First-principles data

Y-Sc-Ga compound YSc5Ga3 [P63/mcm, #193]; DFT-r2SCAN; ΔE_hull 44 meV/atom; cohesive energy (E_coh) 4.15 eV/atom; N(E_F) 0.85 per eV per atom; bare Sommerfeld coefficient 18.00 mJ/(mol K²); ρ 4.54 g/cm3
CaIrPdGe2 (calcium iridium palladium germanide) [I-4m2, #119]; DFT-r2SCAN; ΔE_hull 41 meV/atom; cohesive energy (E_coh) 4.91 eV/atom; N(E_F) 0.55 per eV per atom; bare Sommerfeld coefficient 6.50 mJ/(mol K²); ρ 8.80 g/cm3; formation energy with SOC -0.685 eV/atom
Co2ZnSn4 [R-3m]; DFT-r2SCAN; ΔE_hull 63 meV/atom; cohesive energy (E_coh) 3.38 eV/atom; N(E_F) 0.44 per eV per atom; bare Sommerfeld coefficient 7.35 mJ/(mol K²); ρ 8.20 g/cm3; formation energy with SOC 0.048 eV/atom
Zr-Fe-Co-Ga compound ZrFe3Co3Ga6 [P-1, #2]; DFT-r2SCAN; ΔE_hull 36 meV/atom; cohesive energy (E_coh) 4.20 eV/atom; N(E_F) 0.54 per eV per atom; bare Sommerfeld coefficient 16.5 mJ/(mol K²); ρ 8.01 g/cm3
Au-Cd compound Au3Cd5 [I4/mcm, #140]; DFT-r2SCAN; ΔE_hull 0.0 meV/atom; cohesive energy (E_coh) 2.16 eV/atom; N(E_F) 0.15 per eV per atom; bare Sommerfeld coefficient 2.88 mJ/(mol K²); ρ 12.1 g/cm3; formation energy with SOC -0.211 eV/atom
Li2MgSbS4 [Imma, #74]; DFT-r2SCAN; ΔE_hull 51 meV/atom; cohesive energy (E_coh) 3.47 eV/atom; N(E_F) 0.25 per eV per atom; bare Sommerfeld coefficient 4.64 mJ/(mol K²); ρ 3.27 g/cm3; formation energy with SOC -1.059 eV/atom
Ba-Ir-Ag compound Ba5IrAg2 [C2/c, #15]; DFT-r2SCAN; ΔE_hull 47 meV/atom; cohesive energy (E_coh) 3.08 eV/atom; N(E_F) 0.56 per eV per atom; bare Sommerfeld coefficient 10.56 mJ/(mol K²); ρ 5.49 g/cm3; formation energy with SOC -0.184 eV/atom
Ba-Cu-Zn compound Ba3Cu4Zn2 [C2/m, #12]; DFT-r2SCAN; ΔE_hull 35 meV/atom; cohesive energy (E_coh) 2.82 eV/atom; N(E_F) 0.59 per eV per atom; bare Sommerfeld coefficient 12.60 mJ/(mol K²); ρ 5.79 g/cm3
Y4AgTe2Se [P2/m, #10]; r²SCAN+rVV10; ΔE_hull 47 meV/atom; cohesive energy (E_coh) 4.88 eV/atom; N(E_F) 0.58 per eV per atom; bare Sommerfeld coefficient 10.96 mJ/(mol K²); ρ 6.13 g/cm3; formation energy with SOC -1.348 eV/atom
Ba2InBiP (barium indium bismuth phosphide) [P21/m, #11]; r²SCAN+rVV10; ΔE_hull 83 meV/atom; cohesive energy (E_coh) 3.58 eV/atom; N(E_F) 0.51 per eV per atom; bare Sommerfeld coefficient 6.00 mJ/(mol K²); ρ 5.59 g/cm3; formation energy with SOC -0.940 eV/atom
La-Pd-Au compound LaPd3Au2 [P6/mmm, #191]; DFT-r2SCAN; ΔE_hull 14 meV/atom; cohesive energy (E_coh) 4.50 eV/atom; N(E_F) 0.38 per eV per atom; bare Sommerfeld coefficient 5.34 mJ/(mol K²); ρ 12.11 g/cm3; formation energy with SOC -0.663 eV/atom
Ra4Mo3O10 (radium molybdenum oxide) [Immm, #71]; r²SCAN+U; ΔE_hull 22 meV/atom; N(E_F) 0.22 per eV per atom; bare Sommerfeld coefficient 8.7 mJ/(mol K²); ρ 8.64 g/cm3; formation energy with SOC -2.551 eV/atom
Th-Zr-Sn compound ThZr2Sn [Cmcm, #63]; DFT-r2SCAN; ΔE_hull 0.0 meV/atom; cohesive energy (E_coh) 5.57 eV/atom; N(E_F) 0.72 per eV per atom; bare Sommerfeld coefficient 6.80 mJ/(mol K²); ρ 8.25 g/cm3; formation energy with SOC -0.434 eV/atom
Na4InNp3S8 (sodium indium neptunium sulfide) [R-3m, #166]; DFT-r2SCAN; ΔE_hull 27 meV/atom; cohesive energy (E_coh) 4.41 eV/atom; N(E_F) 0.17 per eV per atom; bare Sommerfeld coefficient 6.6 mJ/(mol K²); ρ 5.20 g/cm3; formation energy with SOC -1.658 eV/atom
Hf2Al6Ge (hafnium aluminum germanide) [C2/m, #12]; DFT-r2SCAN; ΔE_hull 114 meV/atom; cohesive energy (E_coh) 4.52 eV/atom; N(E_F) 0.43 per eV per atom; bare Sommerfeld coefficient 9.18 mJ/(mol K²); ρ 6.34 g/cm3; formation energy with SOC -0.276 eV/atom
Ti4ZnAlO2 (titanium zinc aluminum oxide) [P-6m2, #187]; DFT-r2SCAN; ΔE_hull 116 meV/atom; cohesive energy (E_coh) 5.19 eV/atom; N(E_F) 0.36 per eV per atom; bare Sommerfeld coefficient 6.80 mJ/(mol K²); ρ 5.11 g/cm3
Ca-Pt compound Ca2Pt [P-62m, #189]; DFT-r2SCAN; ΔE_hull 20 meV/atom; cohesive energy (E_coh) 4.08 eV/atom; N(E_F) 0.38 per eV per atom; bare Sommerfeld coefficient 2.70 mJ/(mol K²); ρ 5.92 g/cm3; formation energy with SOC -0.765 eV/atom
La4SbAsSe2 [P2/m, #10]; r²SCAN+rVV10; ΔE_hull 17 meV/atom; cohesive energy (E_coh) 5.52 eV/atom; N(E_F) 0.40 per eV per atom; bare Sommerfeld coefficient 7.60 mJ/(mol K²); ρ 6.27 g/cm3; formation energy with SOC -1.996 eV/atom
SrCa4Zn2 [P21/m]; DFT-r2SCAN; ΔE_hull 50 meV/atom; cohesive energy (E_coh) 1.97 eV/atom; N(E_F) 0.76 per eV per atom; bare Sommerfeld coefficient 12.53 mJ/(mol K²); ρ 2.59 g/cm3
ScTiAl4 [F-43m]; DFT-r2SCAN; ΔE_hull 53 meV/atom; cohesive energy (E_coh) 4.29 eV/atom; N(E_F) 0.42 per eV per atom; bare Sommerfeld coefficient 5.88 mJ/(mol K²); ρ 3.27 g/cm3
Sr-Ni-Pt-Ga compound SrNiPtGa2 [P4/nmm, #129]; DFT-r2SCAN; ΔE_hull 28 meV/atom; cohesive energy (E_coh) 4.25 eV/atom; N(E_F) 0.50 per eV per atom; bare Sommerfeld coefficient 5.85 mJ/(mol K²); ρ 8.52 g/cm3; formation energy with SOC -0.674 eV/atom
SrIrPd2Ga4 [R-3m]; DFT-r2SCAN; ΔE_hull 100 meV/atom; cohesive energy (E_coh) 4.14 eV/atom; N(E_F) 0.46 per eV per atom; bare Sommerfeld coefficient 8.64 mJ/(mol K²); ρ 8.67 g/cm3; formation energy with SOC -0.571 eV/atom
ScHfZrRh [P4mm]; DFT-r2SCAN; ΔE_hull 64 meV/atom; cohesive energy (E_coh) 5.87 eV/atom; N(E_F) 0.79 per eV per atom; bare Sommerfeld coefficient 7.44 mJ/(mol K²); ρ 8.61 g/cm3; formation energy with SOC -0.487 eV/atom
V-Fe-Ru-Al compound VFeRuAl [F-43m, #216]; DFT-r2SCAN; ΔE_hull 30 meV/atom; cohesive energy (E_coh) 5.28 eV/atom; N(E_F) 0.06 per eV per atom; bare Sommerfeld coefficient 0.56 mJ/(mol K²); ρ 7.89 g/cm3
Sc4AuC2P [P-6m2, #187]; DFT-r2SCAN; ΔE_hull 82 meV/atom; cohesive energy (E_coh) 5.64 eV/atom; N(E_F) 0.20 per eV per atom; bare Sommerfeld coefficient 3.84 mJ/(mol K²); ρ 5.49 g/cm3; formation energy with SOC -0.869 eV/atom
BiCu2Se3 (bismuth copper selenide) [C2/m, #12]; r²SCAN+rVV10; ΔE_hull 100 meV/atom; cohesive energy (E_coh) 3.34 eV/atom; N(E_F) 0.68 per eV per atom; bare Sommerfeld coefficient 9.60 mJ/(mol K²); ρ 6.85 g/cm3; formation energy with SOC -0.152 eV/atom
Au-In-Sn-Bi compound Au4InSn2Bi [I4/mmm, #139]; DFT-r2SCAN; ΔE_hull 58 meV/atom; cohesive energy (E_coh) 3.20 eV/atom; N(E_F) 0.38 per eV per atom; bare Sommerfeld coefficient 7.28 mJ/(mol K²); ρ 11.84 g/cm3; formation energy with SOC -0.069 eV/atom
Mg-Ni-Rh-Al compound MgNiRhAl [F-43m, #216]; DFT-r2SCAN; ΔE_hull 34 meV/atom; cohesive energy (E_coh) 4.49 eV/atom; N(E_F) 0.44 per eV per atom; bare Sommerfeld coefficient 4.12 mJ/(mol K²); ρ 6.70 g/cm3
USeF [P-6m2, #187]; DFT-r2SCAN; ΔE_hull 0.0 meV/atom; cohesive energy (E_coh) 5.69 eV/atom; N(E_F) 0.10 per eV per atom; bare Sommerfeld coefficient 0.72 mJ/(mol K²); ρ 9.14 g/cm3; formation energy with SOC -2.683 eV/atom
Mo-Pt-In compound MoPt6In [P4/mmm, #123]; DFT-r2SCAN; ΔE_hull 20 meV/atom; cohesive energy (E_coh) 5.62 eV/atom; N(E_F) 0.54 per eV per atom; bare Sommerfeld coefficient 10.24 mJ/(mol K²); ρ 18.2 g/cm3; formation energy with SOC -0.334 eV/atom
SrNiSnAs (strontium nickel tin arsenide) [Cmcm, #63]; DFT-r2SCAN; ΔE_hull 80 meV/atom; cohesive energy (E_coh) 3.82 eV/atom; N(E_F) 0.51 per eV per atom; bare Sommerfeld coefficient 4.80 mJ/(mol K²); ρ 6.43 g/cm3; formation energy with SOC -0.679 eV/atom
Tm-Ir compound Tm5Ir2 [C2/c, #15]; DFT-r2SCAN (remark: 4f levels left out); ΔE_hull 0.0 meV/atom; N(E_F) 0.79 per eV per atom; bare Sommerfeld coefficient 13.09 mJ/(mol K²); ρ 11.83 g/cm3; formation energy with SOC -0.812 eV/atom